Simulation summary

Task: estimate the r2SCAN result for MgGeF6 (space group R-3) (at 600 K).
Answer: cutoff frequency for 50% of the phonon heat transport in 100 nm grains 80 1/cm and cutoff frequency for 90% of the phonon heat transport in 100 nm grains 322 1/cm

Task: estimate the r2SCAN result for nickel gallium chromium sulfide (NiGaCr4S8) (space group F-43m, #216) (600 K).
Answer: cutoff frequency for 50% of the phonon heat transport in 100 nm grains 82 1/cm and cutoff frequency for 90% of the phonon heat transport in 100 nm grains 173 1/cm

Q: What does r2SCAN give for Li4TiO4 (space group Cmcm) (at 300 K)?
A: The cutoff frequency for 50% of the phonon heat transport in 100 nm grains is 124 1/cm and the cutoff frequency for 90% of the phonon heat transport in 100 nm grains is 301 1/cm.

Task: estimate the r2SCAN result for Li2MgGeO4 (space group Pmn21) (at 600 K).
Answer: cutoff frequency for 50% of the phonon heat transport in 100 nm grains 112 1/cm and cutoff frequency for 90% of the phonon heat transport in 100 nm grains 313 1/cm